1. AtBr2Cl [Cmc21]: r2SCAN+D3(BJ) (remark: doubtful: it relaxed to a cell whose proportions differ from the given one's by over 8%) unit cell volume (16 atoms) 547.6 Å³
2. Cu$_{5}$Si$_{2}$S [C2/m]: r²SCAN volume of the unit cell (Z = 20) 2194 Å³
3. AlV$_{3}$O$_{9}$ [C2/c]: r²SCAN volume of the unit cell (52 atoms) 755.6 Å³, volume per atom 14.53 Å³
4. CsCl-type ScRu: LDA unit cell volume (Z = 1) 30.96 Å³
5. ordered Mg$_{0.5}$Zn$_{0.5}$As [P2$_{1}$/c]: r2SCAN+rVV10 volume of the unit cell 328.0 Å³, number of atoms in the cell 16
6. Ni4Mg2In5Sn [P-42m]: vdW-DF-cx conventional cell volume 230.2 Å³, number of atoms in the cell 12
7. Li2BiSbS4 [Pmma]: PBE unit cell volume 337.2 Å³, number of atoms in the cell 16
8. CaSnSiO5 [C2/c]: r2SCAN+D3 unit cell volume 387.8 Å³, number of formula units Z 4